Computed values

- SrLiRb2Br5 [Cmc21]: r2SCAN+rVV10 volume of the unit cell 1205 Å³, number of formula units Z 4, volume per atom 33.48 Å³
- ZrHfO4 [P21/c]: r2SCAN volume of the unit cell (12 atoms) 152.5 Å³
- SnWS4 [I-4]: MACE-MPA-0 (machine-learned potential) volume of the unit cell (Z = 2) 381.4 Å³
- CdSbO2Cl [P21/m]: CHGNet 0.3.0 (machine-learned potential) volume of the unit cell 189.7 Å³, number of formula units Z 2, volume per atom 18.97 Å³
- ReCd15Hg8Se16S8 [P1]: r2SCAN volume of the unit cell (Z = 1) 1336 Å³
- NbY6O12 [R-3]: PBEsol volume of the unit cell (hexagonal axes, 57 atoms) 757.3 Å³
- VPaKO4 [Imma]: r2SCAN+U volume of the unit cell (28 atoms) 442.7 Å³
- Li4CN2F2 [Pmna]: HSE06 volume of the unit cell 188.5 Å³, number of formula units Z 2, volume per atom 10.47 Å³